- T′-Nd2CuO4 (space group I4/mmm): rev-vdW-DF2 (remark: 4f moments left out) magnetic moment 0.09 μB/formula unit
- Al2WO6 (space group P42/mnm): PBE net magnetic moment 0.00 μB/formula unit
- Li₃TiV₂O₆ (space group C2/m, No. 12): r2SCAN total magnetic moment 0.00 μB per formula unit
- Sr2CrOsO6 (space group P-3m1): r²SCAN+U total magnetic moment 0.00 μB/formula unit
- CsGa₃Te₈Cl₁₂ (space group R32, No. 155): r²SCAN+rVV10 net moment per formula unit 0.00 μB
- BaSbF₅ (space group Pbcm, No. 57): r²SCAN+rVV10 total magnetic moment 0.00 μB/formula unit
- BeH₂ (space group P4₁2₁2, No. 92): HSE06 magnetic moment 0.00 μB per formula unit
- K₃WS₄ (space group Pnma, No. 62): r²SCAN+rVV10 net magnetic moment 0.00 μB per formula unit
- MgH (space group Fm3̄m, No. 225): PBE magnetic moment 0.00 μB/formula unit
- CuAl2-type FeGe₂: WC (remark: other calculations of this phase find no net moment) net magnetic moment per formula unit 1.18 μB
- LuCuMn₂O₄ (space group P3̄m1, No. 164): r²SCAN+U net magnetic moment 0.00 μB/formula unit
- Fe3Co (space group R-3m): r2SCAN net magnetic moment 9.81 μB per formula unit
- Ag₂CuPO₄ (space group P2₁/c, No. 14): r²SCAN+rVV10 (remark: the magnetic order is undecided) total spin moment 0.94 μB per formula unit
- BaSi₂B₂O₈ (space group P3̄c1, No. 165): PBEsol total spin moment per formula unit 0.00 μB
- Zr₄InSi₄ (space group Immm, No. 71): r2SCAN magnetic moment 0.00 μB per formula unit
- Mo₃Co₃Pt₂ (space group Pmm2, No. 25): PBEsol (remark: another spin order may be lower) net magnetic moment per formula unit 4.51 μB